First-principles data

Calculations on CrB-type HfAl [Cmcm, orthorhombic] with r²SCAN yield an electron-phonon interaction constant λel-ph of 0.43, a share of the total EPC constant due to the three lowest-frequency phonon branches of 58 %, a superconducting critical temperature Tc of 0.43 K, an anisotropic superconducting transition temperature of 0.45 K, a superconducting transition temperature from the McMillan formula of 0.49 K and a Tc^AD of 0.50 K.
With r²SCAN with HSE06 band edges, we obtain for Sb on Sc's site in Ba2ScSbO6 [Fm-3m] (remark: further charges may be stable) an ε(2+/0) − Ev of 2.96 eV and an Ec − ε(2+/0) of 2.39 eV.
Calculations on Zr2Pt2Au [P4/mbm, tetragonal] with r²SCAN yield a Zr 4d partial density of states at the Fermi level per eV per Zr atom of 0.93, a Pt 5d partial density of states at the Fermi level per eV per Pt atom of 0.18 and an Au 5d partial density of states at the Fermi level per eV per Au atom of 0.14.
With HSE, we obtain for Si2BAs [I-42d] a calculated bandgap of 0.63 eV.
Calculations on LiRhSeS [R3m, rhombohedral] with r²SCAN yield a net magnetic moment μ of 0.00 μB/atom.
Calculations on Ti4C2S [Cmcm, orthorhombic] with r²SCAN yield a Ti 3d electron count per atom (filled states) of 2.9, a Ti 3d-band center vs. EF (occupied states) of -2.73 eV, a C 2p electron count per atom (filled states) of 3.4, a C 2p-band center vs. EF (occupied states) of -3.66 eV, a S 3p electron count per atom (filled states) of 4.6 and a S 3p-band center vs. EF (occupied states) of -6.20 eV.
Calculations on amorphous Ga28Ge6Se45Te21 with r²SCAN with HSE06's shift (remark: a learned potential made the glass) yield an index of refraction at 1550 nm of 3.104.
Calculations on ScMgPt5Si2 [P4/mmm] with r²SCAN yield a maximum ρλ over the transport axes of 23.3 ×10⁻¹⁶ Ω m².
Calculations on Ba4SrCaO6 [C2/m] with MACE-MPA-0 (machine-learned potential) yield a bulk modulus B0 of 70 GPa.
Calculations on K2CoBr2Cl4 [C2/m, monoclinic] with r²SCAN+U+rVV10 yield a net magnetic moment μ of 0.11 μB/atom.
With r²SCAN with HSE06 band edges, we obtain for a nitrogen-on-sulfur substitution (N_S) in chalcopyrite AgAlS2 (at the allowed chemical potentials that minimize its formation energy) (remark: further charges may be stable) an E_f(q = +2, EF = E_VBM) of 3.07 eV, an E_f(q = +1, EF = E_VBM) of 3.45 eV, an E_f(q = 0, EF = E_VBM) of 2.66 eV and an E_f(q = -1, EF = E_VBM) of 3.62 eV.
With r²SCAN+rVV10, we obtain for K2CuNbSe4 [Fddd, orthorhombic] a barycentre of the filled part of the Se 4p band referenced to the valence band edge Ev of -2.23 eV.
With r²SCAN+rVV10, we obtain for Mg2CdZn2Te5 [I-4m2, tetragonal] a bulk modulus B0 of 44 GPa.
With r²SCAN shifted to the HSE06 gap, we obtain for Ag2CdSiS4 [Pmn2_1, orthorhombic] a calculated absorption onset relative to the band gap of 0.44 eV, a direct optical absorption onset E_onset at 10 μm⁻¹ of 3.93 eV, an absorption coefficient at 589 nm from direct transitions of 0.00 per μm and an ideal PCE at 0.5 μm absorber thickness (direct transitions only) of 10.3 %.
Calculations on BVO4 [I-4, tetragonal] with HSEsol yield a volume per atom of 14.5 A^3/atom.
Calculations on CsAg [Fm-3m, cubic] with DD-RSH-CAM with spin-orbit coupling yield a calculated bandgap of 1.61 eV.
With r²SCAN, we obtain for Ca2Ni3CuP4 [P-4m2, tetragonal] an E_form of -0.83 eV per atom.
Calculations on LaMg3Bi3 [R-3, rhombohedral] with r²SCAN shifted to the HSE06 gap + spin-orbit coupling yield a RI at 589 nm (polarization ⊥ c) of 4.34 and a RI at 589 nm (along c) of 4.11.
Calculations on the (111) face of L12 NbRh3 (film thickness 4.4 Å) with HSE (remark: doubtful: it includes the strain energy of another functional's geometry) yield a γ_surf of 2.47 J/m^2.
With r²SCAN+U, we obtain for Sr3Mn2O8 [R-3m, rhombohedral] an in-plane (ab) electron effective mass of 2.7 m0 and an electron effective mass me* along the c direction of 14 m0.
Calculations on a nickel self-interstitial (Ni_i) in O1-NiO2 (chemical potential limit: equilibrium with host decomposition phases) with r²SCAN+rVV10 with HSE06 band edges yield an E_f(q = +3, EF = E_VBM) of -2.69 eV, an E_f(q = +2, EF = E_VBM) of -2.54 eV and an E_f(q = +1, EF = E_VBM) of -0.06 eV.
With r²SCAN+U, we obtain for C-type CrP3O9 a paramagnetic Curie temperature θp of 3.6 K.
With PET-OMat-S (machine-learned potential), we obtain for Co2PtNi3 [P3m1, trigonal] a volume per atom of 11.9 A^3/atom.
Calculations on Ca(N3)2·2H2O [P2_1/c, monoclinic] with r²SCAN+rVV10 yield a highest lattice vibrational frequency of 3361 cm^-1, a highest zone-center longitudinal optical phonon frequency of 3361 cm^-1, a mean vibrational frequency of 887 cm^-1, a ΘD from the first moment of the phonon DOS of 1701 K, a largest phonon band gap of 803 cm^-1 and a vibrational zero-point energy of 164.9 meV/atom.